{"formula": "HfTl2Ga", "sg": "Fmmm", "xc": "HSE12s", "volume of the conventional unit cell [Å³]": 346.4, "number of formula units Z": 4, "volume per atom [Å³]": 21.65}
{"formula": "MgHg2Se2S", "sg": "P1", "xc": "B3PW91", "volume of the conventional unit cell [Å³]": 329.2, "number of formula units Z": 2}
{"formula": "KNa2N9", "sg": "C2/m", "xc": "PBEsol", "volume of the conventional unit cell [Å³]": 387.9, "number of atoms in the cell": 24}
{"formula": "InGaCdO4", "sg": "R3m", "xc": "PBE+D3(BJ)", "volume of the conventional unit cell (hexagonal axes) [Å³]": 277.3, "number of formula units Z": 3}
{"formula": "Ti4TaV3Mn2", "sg": "Amm2", "xc": "PBEsol", "volume of the conventional unit cell (Z = 2) [Å³]": 281.4, "volume per atom [Å³]": 14.07}
{"formula": "LuLaTa2O8", "sg": "P2", "xc": "r2SCAN", "volume of the conventional unit cell (12 atoms) [Å³]": 154.5}
{"formula": "WMoNi2", "sg": "Pm", "xc": "PBEsol", "volume of the conventional unit cell [Å³]": 51.27, "number of atoms in the cell": 4, "volume per atom [Å³]": 12.82}
{"formula": "SrCaCd4Sb4", "sg": "C2/m", "xc": "r2SCAN", "volume of the conventional unit cell [Å³]": 598.0, "number of formula units Z": 2, "volume per atom [Å³]": 29.90}
{"formula": "K2PbIn2O6", "sg": "Cmcm", "xc": "r2SCAN", "volume of the conventional unit cell (Z = 4) [Å³]": 707.5}
{"formula": "L10 PtPd", "xc": "EAM (force field)", "volume of the conventional unit cell [Å³]": 29.49, "number of formula units Z": 1}
{"formula": "Zr7W6O30", "sg": "P3", "xc": "r2SCAN+rVV10", "volume of the conventional unit cell (Z = 1) [Å³]": 589.0}
{"formula": "DyNi2Si", "sg": "R-3m", "xc": "r2SCAN", "volume of the conventional unit cell (hexagonal axes, Z = 3) [Å³]": 188.8}
{"formula": "Mo3Ir", "sg": "Pm-3n", "xc": "r2SCAN", "volume of the conventional unit cell [Å³]": 122.5, "number of formula units Z": 2}
{"formula": "La2O2S", "sg": "P63/mmc", "xc": "r2SCAN", "volume of the conventional unit cell [Å³]": 200.0, "number of formula units Z": 2, "volume per atom [Å³]": 20.00}
{"formula": "Li2BeF4", "sg": "P-1", "xc": "r2SCAN+rVV10", "volume of the conventional unit cell (42 atoms) [Å³]": 422.1, "volume per atom [Å³]": 10.05}
{"formula": "Ag5Cu", "sg": "P4/mmm", "xc": "r2SCAN", "volume of the conventional unit cell (6 atoms) [Å³]": 97.87}